Q: What does DFT-r2SCAN give for LaAlSi (space group I41md)?
A: The E_f is -0.7 eV per atom.

Task: estimate the DFT-PBE result for SbAsO3 (space group P213).
Answer: E_f -1.2 eV per atom

Q: What does r2SCAN+U give for Ca2MnO3 (space group P-3m1)?
A: The E_f is -2.8 eV per atom.

Q: What does DFT-r2SCAN give for Li3SbO4 (space group I4/mmm)?
A: The E_f is -2.0 eV per atom.

Task: estimate the r2SCAN+U result for ScVCl2F4 (space group P1).
Answer: E_f -3.1 eV per atom

Q: What does HSEsol give for FrAcSiS4 (space group P212121)?
A: The E_f is -1.7 eV per atom.

Task: estimate the DFT-r2SCAN result for hafnium dodecaboride (space group Fm-3m).
Answer: E_f -0.2 eV per atom

Q: What does DFT-r2SCAN give for Rb2ZnTiO4 (space group P21)?
A: The E_f is -2.4 eV per atom.